Ba₃Fe₂TcO₉ (#164)
functional: r²SCAN+U
orbital-resolved DOS at EF for Ba 5d (eV⁻¹ per Ba atom): 0.057
orbital-resolved DOS at EF for Fe 3d (eV⁻¹ per Fe atom): 0.091
orbital-resolved DOS at EF for Tc 4d (eV⁻¹ per Tc atom): 2.08
orbital-resolved DOS at EF for O 2p (eV⁻¹ per O atom): 0.20

L21 MgNi₂Sn
functional: r²SCAN
bare conduction-electron plasma energy Ep: 6.54 eV
energy of the lowest plasmon mode: 15.17 eV
total solar absorptance of an opaque surface: 42 %
visible light transmittance of a 10 nm film: 35 %
⟨ε2^inter⟩ (800–2500 nm): 4.6

Hg₂P₃Cl (#15)
functional: r²SCAN
phonon free energy at 50 K: 35 meV atom⁻¹
phonon free energy at 100 K: 30 meV atom⁻¹
phonon free energy at 200 K: 7 meV atom⁻¹
phonon free energy at 298 K: -25 meV atom⁻¹
phonon free energy at 600 K: -166 meV atom⁻¹
phonon free energy at 1000 K: -411 meV atom⁻¹

Y₂Ru₂In (#71)
functional: r²SCAN
EFG tensor eigenvalue Vzz for Y: -5.46 ×10²¹ V/m²
asymmetry parameter η of the Y EFG tensor: 0.22
EFG tensor eigenvalue Vzz for Ru: 0.99 ×10²¹ V/m²
asymmetry parameter η of the Ru EFG tensor: 0.79
Ru quadrupolar coupling magnitude: 11.0 MHz
position of the highest-frequency peak in the ruthenium NQR spectrum: 3.00 MHz